Q: What does GGA-PBE give for BeO [P42/mnm] (remark: doubtful: it includes the strain energy of another functional's geometry)?
A: The energy difference ΔE with respect to the wurtzite phase is 11.14 meV per atom.

Q: What does vdW-DF-cx give for TlCaI3 [R3c]?
A: The calculated band-gap energy is 3.52 eV.